RbKPb2Sb2 in P3m1
functional: r2SCAN+rVV10
quadrupole coupling size (K): 0.544 MHz
highest NQR line (K): 0.272 MHz

MgZr₆Bi₂ in No. 189
functional: DFT-r2SCAN
quadrupole coupling size (Bi): 127 MHz
highest NQR line (Bi): 21.2 MHz

ScPdSn₂ in No. 123
functional: DFT-r2SCAN
quadrupole coupling size (Pd): 9.75 MHz
highest NQR line (Pd): 2.93 MHz
field gradient Vzz (Sn): 16.3 ×10²¹ V/m²
field gradient's asymmetry (Sn): 0.58

(C₁₂H₁₄N₂)Cl₂ in No. 2
functional: r2SCAN+rVV10
quadrupole coupling size (Cl): 6.03 MHz
highest NQR line (Cl): 3.02 MHz